compound  space group  method  remark  total spin moment per formula unit [μB]
YZrSn  P4/nmm  r²SCAN  the magnetic order is undecided  0.14
CrCo2LiO4  P-1  r2SCAN+U  -  6.0